Crystal & Symmetry & System & Theory & Result \\
\hline
NiV2Te2O10 & P-1 & start: r²SCAN & G0W0 from r2SCAN & G0W0 quasiparticle band gap (r2SCAN starting point) 2.98 eV; minimum spin-conserving direct band gap (r2SCAN+G0W0) 2.98 eV; spin splitting of the conduction band edge (r2SCAN+G0W0) 0.00 eV; valence band edge spin splitting (G0W0 on r2SCAN) 0.00 eV \\
V8Pd & I4/mmm & P = 1.5 GPa & PET-OMAD-S (machine-learned potential) & minimum optical phonon frequency ω_min at the Γ point (imaginary modes negative) 128.6 1/cm \\
Lu2ZrO5 & Cmcm & Lu self-interstitial (Lu_{i}), at the chemical potential limit most favorable to the defect & r2SCAN with HSE06 band edges & formation energy E_f of the defect with charge +3 for a Fermi level at the top of the valence band -10.48 eV; formation energy E_f of the defect with charge +2 for a Fermi level at the top of the valence band -5.86 eV; formation energy E_f of the defect with charge +1 for a Fermi level at the top of the valence band -1.50 eV \\
KSr2LaTe4 & P2/m & - & r2SCAN+rVV10 shifted to the HSE06 gap & n(0) 2.44; high-frequency relative permittivity 5.98; real refractive index (589 nm) 2.73; optical anisotropy Δn in the long-wavelength limit 0.101; birefringence Δn at 589 nm 0.164; direct absorption onset at α = 1 μm⁻¹ 2.65 eV \\